Simulation summary

Formula & Symmetry & Theory & HSE06 refractive index & HSE06 birefringence \\
\hline
Fe2O(PO4) & C2/c, No. 15 & HSE06, on the structure from r²SCAN+U, of the electrons alone, at long wavelengths & 2.772 & 1.168 \\